{"compound": "monoclinic SnPbSi₄Ge₆", "space_group": "C2", "method": "hybrid DFT (HSE06)", "remark": "doubtful: it includes the strain energy of another functional's geometry", "formation energy referenced to the C2221 phases of SnSi₂Ge₃ and PbSi₂Ge₃ [meV atom⁻¹]": 0.781}